DFT results

La2Pd2Al in C2/c; DFT-r2SCAN; wavelength (dip in reflectance) 400 nm; reflectance (dip in reflectance) 38 %
CsKTe in R-3m; MACE-MPA-0 (machine-learned potential); lowest optical phonon at the zone centre (negative if imaginary) 27.39 cm⁻¹
Ba3Au2Bi4 in C2/m; r2SCAN+rVV10; formation energy -0.79 eV/atom
ordered InP0.25As0.25Sb0.5(11-20) surface in P3m1, 11.0 Å film; r2SCAN+rVV10; surface electron affinity 4.03 eV
SrMgInGe2 in I-4m2; DFT-r2SCAN; interband ε2 (0.5 eV) 25; interband ε2 (0.75 eV) 17; interband ε2 (1 eV) 12; interband ε2 (1.25 eV) 13; interband ε2 (1.5 eV) 16; interband ε2 (2 eV) 17
LaCuN in P4/nmm; PET-MAD-S 1.6 (machine-learned potential) (remark: without LO-TO splitting); highest zone-center phonon frequency 426 cm-1
niobium(IV) telluride in R-3m; r2SCAN+rVV10; net magnetic moment 0.00 μB/atom
Ac2SiO5 in P2_1/c; DFT-r2SCAN; net magnetic moment 0.00 μB/atom